{"formula": "wurtzite ZnO", "sg": "P63mc", "xc": "PBE", "volume of the unit cell [Å³]": 49.37, "number of atoms in the cell": 4}
{"formula": "Au₄NbMg₃", "sg": "P4/mmm", "xc": "PBEsol", "volume of the unit cell (8 atoms) [Å³]": 137.1}
{"formula": "Nb₄CuLi₃O₁₂", "sg": "P1", "xc": "r²SCAN", "cell volume V (20 atoms) [Å³]": 214.6}
{"formula": "YLaO₂Te", "sg": "I4mm", "xc": "r²SCAN", "volume of the conventional unit cell (10 atoms) [Å³]": 208.0}
{"formula": "Ga₂Os₂LaC", "sg": "P4/mmm", "xc": "PET-OMAD-S (machine-learned potential)", "conventional cell volume [Å³]": 94.98, "number of formula units Z": 1, "volume per atom [Å³]": 15.83}
{"formula": "La3ScN2O3", "sg": "Cm", "xc": "PBEsol", "volume of the conventional unit cell (Z = 2) [Å³]": 310.7, "volume per atom [Å³]": 17.26}
{"formula": "TiZrMg₂O₆", "sg": "P4mm", "xc": "SevenNet-0 (machine-learned potential)", "unit-cell volume [Å³]": 139.7, "number of formula units Z": 1}
{"formula": "Sb₄TeSe₃Cl₄", "sg": "P3m1", "xc": "PET-OMAD-S+D3(BJ) (machine-learned potential)", "unit cell volume [Å³]": 320.4, "number of formula units Z": 1}